DFT results

P2Se6Zn2 in R-3, no. 148 by r²SCAN+rVV10 => Zn phonon band center 99 1/cm, P phonon band center 378 1/cm, Se phonon band center 141 1/cm
HgI3K in Pna21, no. 33 by r²SCAN+rVV10 => K phonon band center 93 1/cm, Hg phonon band center 58 1/cm, I phonon band center 68 1/cm
CrCuHfS4 in Imma, no. 74 by r2SCAN meta-GGA => Cu phonon band center 129 1/cm, Cr phonon band center 218 1/cm, Hf phonon band center 105 1/cm, S phonon band center 273 1/cm
Ag2S2Sr in P-3m1, no. 164 by r2SCAN meta-GGA => Ag phonon band center 65 1/cm, Sr phonon band center 118 1/cm, S phonon band center 210 1/cm
hexagonal TlNiF3 in P63/mmc by r²SCAN+U => Tl phonon band center 53 1/cm, Ni phonon band center 227 1/cm, F phonon band center 254 1/cm